Computed values

formula; space group; theory; CIE L*; a* value; yellowness (b*); CIELAB chroma
Ru5W; Amm2, no. 38; r2SCAN; 85; 0.00; -1; 1
SnHf2; Pnma, no. 62; r2SCAN; 77; 0.00; 3; 3